## Eu3TiPt4 (No. 123)
hybrid DFT (HSE06) results
calculated band gap: 0.00 eV

## Mg6SnO8 (No. 225)
hybrid DFT (HSE06) results
calculated band gap: 5.57 eV

## PdCuZn2 (Fm-3m), on the lattice of PdCuAl2
HISS results
calculated band gap: 0.00 eV

## Na2S (Pnma)
hybrid DFT (HSE06) results
calculated band gap: 3.21 eV

## FrAgCu2S2 (No. 12), C2/m order with 33% unlike pairs
DFT (PBEsol) results
calculated band gap: 1.60 eV

## LiMg4V3O12 (No. 122)
hybrid DFT (HSE06) results
calculated band gap: 4.93 eV

## In2GaSbP2 (No. 12)
DFT-LDA results
calculated band gap: 0.00 eV

## Cd2SnSe3S (No. 8), +3.6% uniaxial strain along [001], other dimensions held
hybrid DFT (HSE06) results
calculated band gap: 2.13 eV

## Ti4InGeC2 (No. 187)
HISS results
calculated band gap: 0.00 eV

## C8H4Cr2Se8P2 (No. 64)
hybrid DFT (HSE06) results
calculated band gap: 1.49 eV

## Na3LaSc2Se6 (No. 12)
r²SCAN+rVV10 results
calculated band gap: 1.93 eV

## Bi2Se2S (No. 62)
hybrid DFT (HSE06) results
calculated band gap: 1.54 eV

## ordered Mg0.5Cd0.5S (No. 160), -0.5% uniaxial strain along [0001]
B1WC results
calculated band gap: 2.87 eV

## PbGe2Br6 (No. 12)
GW (G0W0@HSE06) results
calculated band gap: 3.53 eV

## Tl3V2Cl7 (No. 65)
hybrid DFT (HSE06) results
calculated band gap: 2.94 eV

## ErAu4 (No. 87)
hybrid DFT (HSE06) results
calculated band gap: 0.00 eV

## La3ZnGa (No. 69)
DFT (r2SCAN) results
calculated band gap: 0.00 eV

## GaAlSe3 (No. 9), on the lattice of GaAlS3
hybrid DFT (HSE06) results
calculated band gap: 2.30 eV

## barium orthosilicate (Ba2SiO4) (No. 139)
hybrid DFT (HSE06) results
calculated band gap: 4.49 eV

## Pb3Bi2Te2Se4 (No. 166)
r²SCAN+rVV10 results
calculated band gap: 0.58 eV

## K3BAs2 (C2/c)
hybrid DFT (HSE06) results
calculated band gap: 2.08 eV

## Ta4SiC (No. 10)
DFT-LDA results
calculated band gap: 0.00 eV

## Tl4Ce3InSe8 (No. 166)
r²SCAN+rVV10 results
calculated band gap: 0.00 eV

## RhPTe (No. 61)
hybrid DFT (HSE06) results
calculated band gap: 1.08 eV